PtWSe4 [P2/m] by rev-vdW-DF2 → cell volume V (Z = 1) 129.4 Å³, volume per atom 21.57 Å³
Mg₆MnS₈ [Fm-3m] by r²SCAN → cell volume V 1100 Å³, number of formula units Z 4